First-principles data

According to HSE06 hybrid DFT, the (11-26) surface of WO3 (R-3c) (ending in half a plane of O over half a plane of W, half a plane of O and O, from the bulk band edges) has a surface ionization energy of 9.18 eV. At the HSE06 hybrid DFT level, a (21-30) slab of BaPtO3 (barium platinate) (P6_3mc) (O termination above O, Ba and O, from the bulk band edges) shows a surface ionization energy of 5.88 eV. According to r2SCAN meta-GGA, the (121) surface of SrAu2O4 (I41/a) (ending in Au over O, from the bulk band edges) has a surface ionization energy of 6.10 eV. At the TASK level, a (100) slab of Ag1 La1 O1 Se1 (P4/nmm) (10.2 Å thick) shows a surface ionization energy of 3.42 eV. According to r2SCAN+rVV10, a (001) slab of ordered MgTe0.5Se0.5 (I-42d) (half a plane of Mg termination above TeSe, from the bulk band edges) has a surface ionization energy of 6.65 eV. At the DFT (PBEsol) level, a (001) slab of LaYS3 (lanthanum yttrium sulfide) (P2_1/m) (15.6 Å thick) shows a surface ionization energy of 5.71 eV. According to HSE06 hybrid DFT, a (100) slab of In1 P3 Sr3 (Pnma) (P termination above Sr, from the bulk band edges) has a surface ionization energy of 3.40 eV. According to r2SCAN meta-GGA, a (100) slab of Na3 O3 Sb1 (I-43m) (Na termination above 2 Na, from the bulk band edges) has a surface ionization energy of 4.25 eV. According to r2SCAN meta-GGA, a (001) slab of Ag2 Hg1 S2 Se2 Si1 (C2) (half a plane of Hg termination above Se, from the bulk band edges) has a surface ionization energy of 5.37 eV. At the DFT (PBEsol) level, a (100) slab of Cd3 S2 Te3 Zn2 (Imm2) (4.3 Å thick) shows a surface ionization energy of 5.07 eV. At the HSE06 hybrid DFT level, a (100) slab of MgV2O6 (magnesium metavanadate) (Amm2) (half a plane of VO termination above 2 O, from the bulk band edges) shows a surface ionization energy of 9.15 eV. At the HSE06 hybrid DFT level, the (21-30) surface of BaBAsO5 (P3121) (ending in O (out of BaAsO) over O, BaAs (out of Ba2BAs2O), O, O (out of BO2), O (out of BaAsO), O, BaBAs (out of Ba2BAs2O), BO (out of BO2), 2 O, O, O, O, O, BO (out of BO2) and BaAsO, from the bulk band edges) shows a surface ionization energy of 8.04 eV.